Computed values

Calculations on MnSnBa2O6 (space group Fm-3m) with DFT-PBEsol (remark: not the ground state) yield an energy of formation of -2.3 eV/atom.
With DFT-r2SCAN, we obtain for InAuRh2 (space group Fm-3m) a nearest neighbours (Rh–Au) of 2.76 Å and a nearest neighbours (Rh–In) of 2.76 Å.
Calculations on PtTeIBr (space group P21/m) with r2SCAN+SOC yield a r2SCAN gap with the coupling of 0.11 eV.
Calculations on amorphous Sb22Se78 with r2SCAN+rVV10 yield a density of 4.804 g/cm³ and a formation energy of -0.047 eV/atom.
With DFT-r2SCAN, we obtain for EuLiP4O12 (space group C2/c) (T/K = 300) a cubic forces at classical thermal displacements percent of harmonic of 13, a four phonon percent of heat carrying phonons scattering of 14 and a tunnelling percent of conductivity of 12.
With DFT (LDA), we obtain for Y2LaCaTe4 (space group P2/m) (remark: doubtful: it includes the strain energy of another functional's geometry) an energy of formation of -1.5 eV/atom.
With r2SCAN+SOC, we obtain for electrons in Bi4V2O11 (space group Cm) a Seebeck coefficient at 900 K (doping 1e+18 per cm³) of -738 μV/K, a Seebeck coefficient at 900 K (doping 1e+19 per cm³) of -540 μV/K, a Seebeck coefficient at 900 K (doping 1e+20 per cm³) of -343 μV/K and a Seebeck coefficient at 900 K (doping 1e+21 per cm³) of -160 μV/K.
Calculations on Rb2CuCl4·2H2O (space group P42/mnm) with r2SCAN+U yield a mean Bader charge (Rb) of 0.87 e, a mean Bader charge (Cu) of 1.18 e, a mean Bader charge (O) of -1.24 e, a mean Bader charge (H) of 0.62 e and a mean Bader charge (Cl) of -0.73 e.
Calculations on Sn2InMg9 (space group P4/mmm) with DFT-r2SCAN yield an electrons per atom (filled shells, Sn 5p) of 4.2 and a band centre from the Fermi level (filled shells, Sn 5p) of -2.75 eV.
With r2SCAN+rVV10, we obtain for berthierite (FeSb2S4) (space group Pnma) (remark: in its own antiferromagnetic order) a net moment of 0.0 μB/atom.
With DFT-HSE06, we obtain for Ba2LaF8 (space group I4/mmm) a sizes of the largest moments within atomic spheres (F) of 0.36 μB.
Calculations on 1T-TiS2 (space group P-3m1) with r2SCAN+rVV10 yield a density of 3.22 g/cm³, an energy above competing phases of -28 meV/atom and a cohesive energy of 5.19 eV/atom. In experiments on it, the density is 3.21 g/cm³ (polycrystal) and the cohesive energy is 326.2 kcal/mol (CdI2 type).
Calculations on Ge3MoF9 (space group Cc) with DFT-HSE06 yield a sizes of the largest moments within atomic spheres (Mo) of 1.69 μB.
With r2SCAN+rVV10, we obtain for RbAgCrTe3 (space group P21/m) a plasma frequency of 2.02 eV, a rms Fermi velocity of 4.07 ×10⁵ m/s, a resistivity times mean free path of 53.1 ×10⁻¹⁶ Ω m², a lowest plasma frequency of 0.39 eV, a highest plasma frequency of 3.02 eV and a resistivity times mean free path along best axis of 24.6 ×10⁻¹⁶ Ω m².
Calculations on Ni4ZrP2 (space group P42/mnm) with DFT-r2SCAN yield a superconducting gap of 0.086 meV, a London penetration depth of 70 nm, a coherence length of 420 nm, a Sommerfeld coefficient with phonon enhancement of 21 mJ/(K² mol of formula units), a states of both spins at Fermi level of 0.88 per eV per atom and a plasma energy of 3.4 eV.
With DFT-r2SCAN, we obtain for Ga4Rh5W (space group P4/mmm) an energy of formation of -0.6 eV/atom.